[DFT-HSE06] germanium disulfide (P41212): cell volume = 292.9 Å³, number of atoms in the cell = 12, volume per atom = 24.41 Å³
[DFT-PBEsol] Ga2Ag8Sb (C2/m): cell volume = 378.5 Å³, number of atoms in the cell = 22, volume per atom = 17.20 Å³
[r2SCAN+rVV10] ScYSbTe (R3m): cell volume (hexagonal axes, 12 atoms) = 329.3 Å³
[PET-OMat-S (machine-learned potential)] Ti2SnBa3O9 (P4/mmm): cell volume = 204.8 Å³, number of atoms in the cell = 15
[DFT-r2SCAN] PtNpPH (P3m1): cell volume = 61.00 Å³, number of atoms in the cell = 4, volume per atom = 15.25 Å³
[DFT-PBE] Cu3Os2Ru4 (P-3m1): cell volume = 243.0 Å³, number of formula units Z = 2
[MACE-MPA-0 (machine-learned potential)] TiZrHfGeO8 (P222): cell volume = 128.0 Å³, number of atoms in the cell = 12
[DFT-HSE06] Heusler SnFe2Ti: cell volume (Z = 4) = 212.2 Å³, volume per atom = 13.26 Å³
[DFT-PBE] AgNa4Cl5 (Immm): cell volume (Z = 2) = 456.6 Å³, volume per atom = 22.83 Å³
[DFT-r2SCAN] TiMoSi4 (Amm2): cell volume = 169.8 Å³, number of atoms in the cell = 12
[rev-vdW-DF2] Mg2SbAsSe6 (R3): cell volume (hexagonal axes) = 773.0 Å³, number of formula units Z = 3
[DFT-PBE] AlNi3Lu2Si4 (Ibam): cell volume = 601.2 Å³, number of atoms in the cell = 40